We ran r2SCAN+U on Fe2Mo2O9 (#36) and found that its computed smallest direct gap is 2.26 eV.